Computed values

* Sc4ZrRh [P4/mmm]: DFT-PBEsol lowest optical phonon frequency at Γ (imaginary shown as negative) 71.73 cm-1, phonon-limited in-plane resistivity ρab at 300 K 58.78 micro-ohm cm, e-ph resistivity at 300 K (I ∥ c) 90.71 micro-ohm cm, electron-phonon coupling parameter 0.485, electronic mean free path ℓ at 300 K 2.628 nm
* Al₅PdTb [#123]: DFT-PBEsol lowest optical phonon frequency at Γ (imaginary shown as negative) 128.7 cm-1
* Ti₂ZrScP₂ [#107]: PET-MAD-S 1.6 (machine-learned potential) lowest optical phonon frequency at Γ (imaginary shown as negative) 160.9 cm-1
* Cd₂Pt [#225]: DFT (r2SCAN) lowest optical phonon frequency at Γ (imaginary shown as negative) 121.1 cm-1
* RuVGe [#187], fixed NbRuGe cell: DFT-PBEsol lowest optical phonon frequency at Γ (imaginary shown as negative) 86.68 cm-1
* BaTiMnP2O [Pmmm]: DFT (r2SCAN) lowest optical phonon frequency at Γ (imaginary shown as negative) 70.71 cm-1
* HfIn₂N₃ [#164]: DFT (r2SCAN) lowest optical phonon frequency at Γ (imaginary shown as negative) 73.78 cm-1
* Zn₂SnTl₂Te₄ [#12]: hybrid DFT (HSE06) lowest optical phonon frequency at Γ (imaginary shown as negative) 24.25 cm-1
* ordered Zn₀.₂Cd₀.₈S₀.₂Se₀.₈ [#44]: DFT-PBEsol lowest optical phonon frequency at Γ (imaginary shown as negative) 34.02 cm-1
* Li3Al [Fm-3m]: DFT-PBEsol lowest optical phonon frequency at Γ (imaginary shown as negative) 248.9 cm-1
* PtPbSbO6 [P312]: DFT-PBEsol lowest optical phonon frequency at Γ (imaginary shown as negative) 87.89 cm-1
* CuCoRhTa [#216]: hybrid DFT (HSE06) lowest optical phonon frequency at Γ (imaginary shown as negative) 169.8 cm-1
* Ba₅AsP₇ [#8]: DFT-PBEsol lowest optical phonon frequency at Γ (imaginary shown as negative) 27.25 cm-1
* CaIrO3-type magnesium metagermanate, uniaxial strain ε = +0.75% along [010]: DFT (r2SCAN) lowest optical phonon frequency at Γ (imaginary shown as negative) 127.1 cm-1, mean electronic dielectric constant ε∞ 3.650, directionally averaged long-wavelength refractive index 1.911 [experiment: unstrained MgGeO3 (phase not stated): refractive index 1.741 (at 589 nm, least principal value)]
* SrHg2In2 [I4/mmm]: hybrid DFT (HSE06) lowest optical phonon frequency at Γ (imaginary shown as negative) 36.21 cm-1
* HfTi2Ag3 [P4/mmm], on the lattice of HfTi2Zn3: PET-OMat-S (machine-learned potential) lowest optical phonon frequency at Γ (imaginary shown as negative) 89.02 cm-1